Simulation summary

With r²SCAN+rVV10 with HSE06 band edges, we obtain for a MnAl(001) [P4/mmm]/AlAs(100) [F-43m] Schottky contact (remark: this method failed a lab check: a barrier's change between two metals on one substrate) a barrier height Φ$_{Bn}$ of 1.08 eV and a barrier height Φ$_{Bp}$ of 0.90 eV.
With r²SCAN with spin–orbit coupling, we obtain for K₂Ce₂MnSe₆ in C2/m, #12 a Ce orbital magnetic moment (spin quantization axis along b) of -0.083 μ_B.
Calculations on CrTa2O6 in C2/m with r²SCAN+U yield a V$_{zz}$(Cr) of 4.63 ×10²¹ V/m², an EFG asymmetry parameter η at the Cr site of 0.56, a Cr NQCC (absolute value) of 16.8 MHz, a highest zero-field quadrupole resonance frequency of the Cr nuclei of 8.83 MHz, a V$_{zz}$(Ta) of -16.9 ×10²¹ V/m² and an EFG asymmetry parameter η at the Ta site of 0.89.
With WC, we obtain for GaInS$_{3}$ in P6$_{1}$ (under uniaxial strain of -1.5% in the [0001] direction) a hole effective mass m$_{h}$* harmonically averaged over directions of 1.775 m0.
Calculations on AlInZnTe$_{2}$Se$_{2}$ in P1 with r²SCAN and r²SCAN+rVV10 (remark: signs depend on the cell's orientation) yield an electro-optic tensor element r$_{43}$ of 0.66 pm/V, an electro-optic tensor element r$_{23}$ of -0.64 pm/V, an electro-optic tensor element r$_{32}$ of 0.60 pm/V, an electro-optic tensor element r$_{51}$ of 0.58 pm/V, an electro-optic tensor element r$_{31}$ of 0.55 pm/V and an electro-optic tensor element r$_{22}$ of 0.55 pm/V.
With r2SCAN, we obtain for Ga$_{4}$Sc$_{2}$Sr in Immm (remark: metallic, and in good metals electrons carry most of the heat) a K/G of 1.76, a P-wave velocity V$_{P}$ of 4.77 km s⁻¹, a transverse wave speed c$_{T}$ of 2.71 km s⁻¹, an average sound speed v$_{avg}$ of 3.02 km s⁻¹, a Debye temperature of 321 K and a lower limit of lattice thermal conductivity of 0.72 W/mK.
With r²SCAN+rVV10, we obtain for NpGa$_{2}$PbBr$_{8}$ in P2/m an effective mass of electrons at an angle of 13° to [10−1] of 14 m0 and an effective mass of electrons at an angle of 16° to [101] of 17 m0.
Calculations on TiNbF6 in Fm-3m with r2SCAN yield an a-axis lattice constant of 8.050 Å and a density ρ of 3.244 g/cm³.
Calculations on Zn$_{4}$AuLa$_{2}$Ge$_{3}$ in P-4m2 with r2SCAN yield a volume-normalised absorption cross-section of a small spherical particle in water over 400–700 nm of 12 μm²/μm³ and a volume-normalised absorption cross-section of a small spherical particle in water over 700–1350 nm of 4.7 μm²/μm³.
With r2SCAN, we obtain for a random alloy of Mg0.625Ni0.375S in Fm-3m a cell volume per atom of 16.4 Å³/atom.
With r2SCAN, we obtain for CePt₂Ge₂ in P4/nmm, #129 a net spin moment of 0.00 μ_B/atom.
With r2SCAN, we obtain for HfGa7 in Fm-3m a V$_{zz}$(Hf) of 0.00 ×10²¹ V/m².
Calculations on monolayer PtTe2 on Ti2CCl2 with r²SCAN+rVV10 yield an unrelaxed W$_{sep}$ of 0.228 J/m^2, an interlayer spacing at the contact of 3.589 Å, a contact work function of 4.787 eV and a ΔE$_{vac}$ on adding the sheet of 0.034 eV.
Calculations on Y2ZrAu6 in C2/m with r2SCAN yield a volume-normalised absorption cross-section of a small spherical particle in water over 400–700 nm of 18 μm²/μm³ and a volume-normalised absorption cross-section of a small spherical particle in water over 700–1350 nm of 6.6 μm²/μm³.
With r2SCAN, we obtain for MgCa$_{4}$B$_{3}$N$_{6}$ in Im-3m a ħω_p (intraband, unscreened) of 1.73 eV, a lowest plasmon excitation energy of 1.32 eV, an above-plasmon transparency window width of 0.00 eV, a solar absorptance of an opaque sample of 78 %, a luminous transmittance T$_{lum}$ for a 10 nm thin film of 95 % and an average interband dielectric loss factor ε″ over the 800–2500 nm band of 4.6.
With PET-OMAD-S (machine-learned potential), we obtain for Mg$_{2}$BaAs$_{2}$ in I4/mmm (remark: without LO-TO splitting) a maximum zone-center phonon frequency (no LO-TO splitting) of 298 1/cm.
Calculations on CrOF in Pmmn with r²SCAN+U+rVV10 yield an average spin moment per Cr atom including induced moments of 3 μ_B.
Calculations on Sr$_{6}$P$_{2}$NSe in P2$_{1}$/c with r²SCAN+rVV10 yield an E$_{f}$ of -1.25 eV per atom.
Calculations on InPd$_{6}$La in P4/mmm with r2SCAN yield a V$_{zz}$(La) of -1.56 ×10²¹ V/m², an EFG asymmetry parameter η at the La site of 0.00, a La NQCC (absolute value) of 7.75 MHz, a highest zero-field quadrupole resonance frequency of the La nuclei of 1.66 MHz, a V$_{zz}$(In) of -2.18 ×10²¹ V/m² and an EFG asymmetry parameter η at the In site of 0.00.
With r²SCAN+rVV10, we obtain for NpCsGeI$_{6}$ in C2 an energy offset ΔE to the next same-spin valence band of 0.04 eV and an energy distance to the opposite-spin VBM of 0.80 eV.
With r2SCAN, we obtain for largely disordered AlPd on amorphous ZrO2 with 7 O/nm² between them (remark: a learned potential made the glass) a vacuum work function of the separated metal slab of 5.193 eV.
Calculations on a film of SiGe(110) [F-43m] on CaTiO$_{3}$(001) [Pnma] with r²SCAN+rVV10 with HSE06 band edges yield a valence band offset E$_{v}$(SiGe) − E$_{v}$(CaTiO$_{3}$) of 3.85 eV and a conduction band offset E$_{c}$(SiGe) − E$_{c}$(CaTiO$_{3}$) of 0.931 eV.
With r2SCAN, we obtain for GaFe$_{2}$Sc$_{6}$ in Immm an ω$_{p}$ of 1.51 eV, a r.m.s. Fermi speed of 1.55 ×10⁵ m/s, a ρ·λ of 37.4 ×10⁻¹⁶ Ω m², a minimum plasma frequency of 1.14 eV, a max. plasma freq. of 1.77 eV and a ρλ along the most favorable axis of 27.7 ×10⁻¹⁶ Ω m².
With r2SCAN, we obtain for the (111) surface of L12 Ni3Ge in Pm-3m a surface formation energy of 1.81 J/m^2.